Simulation summary

Formula, Space group, System, Functional, Result
B2 YZn, Pm-3m, -3% uniaxial strain along [001], MACE-MPA-0 (machine-learned potential), softest optical mode frequency at q = 0 (negative if unstable) 132.4 cm⁻¹
Ti2AlB, P63/mmc, -, GGA-PBEsol, softest optical mode frequency at q = 0 (negative if unstable) 86.55 cm⁻¹; e-ph resistivity at room temperature (I ∥ ab) 24.57 uOhm cm; c-axis electron-phonon resistivity at room temperature 93.70 uOhm cm; electron-phonon coupling strength λ 0.494; electronic mean free path ℓ at room temperature 3.797 nm
trigonal Hf2CO, "P-3m1, trigonal", -, r²SCAN, softest optical mode frequency at q = 0 (negative if unstable) 129.8 cm⁻¹
trigonal VNbCO, "P3m1, trigonal", -, GGA-PBEsol, softest optical mode frequency at q = 0 (negative if unstable) 175.8 cm⁻¹; e-ph resistivity at room temperature (I ∥ ab) 29.21 uOhm cm; c-axis electron-phonon resistivity at room temperature 60.25 uOhm cm; electron-phonon coupling strength λ 0.418; electronic mean free path ℓ at room temperature 4.571 nm
rocksalt LaSe, -, +0.5% biaxial strain in the (001) plane, GGA-PBEsol, softest optical mode frequency at q = 0 (negative if unstable) 182.6 cm⁻¹
ZrRuSb, F-43m, -, DFT-LDA, softest optical mode frequency at q = 0 (negative if unstable) 165.1 cm⁻¹
trigonal BeZnSeTe, "P3m1, trigonal", +0.75% biaxial strain in the (0001) plane, GGA-PBEsol, "softest optical mode frequency at q = 0 (negative if unstable) 59.49 cm⁻¹; lattice thermal conductivity at room temperature, averaged over x, y and z 19.93 W m⁻¹ K⁻¹; in-plane (⊥ c) lattice thermal conductivity at room temperature 21.80 W m⁻¹ K⁻¹; lattice contribution to the c-axis thermal conductivity at room temperature 16.19 W m⁻¹ K⁻¹; Tr(κL)/3 at room temperature with zero isotopic mass variance 21.91 W m⁻¹ K⁻¹"
beta-cristobalite SiO2, "I-42d, tetragonal", -, GGA-PBEsol, softest optical mode frequency at q = 0 (negative if unstable) 125.2 cm⁻¹